DFT results

compound & space group & functional & result & lab value \\
\hline
YbCrO3 & Pnma & r2SCAN+U & maximum spin moment within an atomic sphere 2.33 μB; splitting between spin-up and spin-down bands averaged over the top 1 eV of filled states 0.011 eV; average spin splitting in the lowest 1 eV of unoccupied states 0.005 eV; energy difference E$_{non}$-AM − E$_{AM}$ between the most stable non-altermagnetic and altermagnetic orders 0.0 meV per magnetic atom & ordered moment 2.8 μB (orthorhombic perovskite, for Cr, neutron diffraction) \\
VNpNa$_{2}$O$_{6}$ & C2/m, #12 & r2SCAN+U & maximum spin moment within an atomic sphere 0.99 μB & - \\
GaCuRhMn & F$\bar{4}$3m, #216 & r²SCAN & maximum spin moment within an atomic sphere 3.83 μB & - \\
MnKP$_{4}$O$_{12}$ & C2/m, #12 & r2SCAN+U & maximum spin moment within an atomic sphere 3.35 μB; energy difference E$_{non}$-AM − E$_{AM}$ between the most stable non-altermagnetic and altermagnetic orders -2.6 meV per magnetic atom & - \\